## AlMoO3(PO4) (P21/c)
r2SCAN+rVV10 results
unit cell volume: 521.6 Å³
number of formula units Z: 4

## NbVW2 (Fm-3m)
vdW-DF-C09 results
unit cell volume (16 atoms): 247.7 Å³

## W3MoSe2Te6 (P3m1)
r2SCAN+rVV10 results
unit cell volume: 293.2 Å³
number of formula units Z: 1

## Ti2TaWN2 (P4mm)
TM results
unit cell volume: 73.78 Å³
number of formula units Z: 1

## YScSe2 (R3m)
r2SCAN+rVV10 results
unit cell volume (hexagonal axes): 265.1 Å³
number of formula units Z: 3
volume per atom: 22.09 Å³

## Cu2CdSnSe4 (I-42m)
LDA results
unit cell volume (16 atoms): 371.4 Å³

## SmPdH3 (Cmcm)
HSE06+D3 results
unit cell volume: 207.0 Å³
number of atoms in the cell: 20

## LiGeP (R3m)
r2SCAN+rVV10 results
unit cell volume (hexagonal axes): 166.7 Å³
number of atoms in the cell: 9
volume per atom: 18.53 Å³